When C₆H₁₀INO₂ (space group P1̄) is calculated with rVV10 (remark: doubtful: the cell isn't fully relaxed), the orientationally averaged effective hole mass (harmonic average) is 3.069 m₀.
When MgAsP (space group Pna2₁) is calculated with GLLB-SC (remark: doubtful), the orientationally averaged effective hole mass (harmonic average) is 1.034 m₀.